triclinic MgCdZnTe3 (space group P1) was studied in r²SCAN, where its volume of the conventional unit cell (Z = 2) equals 389.0 Å³.
Within CHGNet 0.3.0 (machine-learned potential), A15 V3Ir is found to have a volume of the conventional unit cell of 109.5 Å³ and a number of formula units Z of 2.